CsGeBiI6 (P312) / PBEsol / volume of the conventional unit cell (9 atoms) 442.9 Å³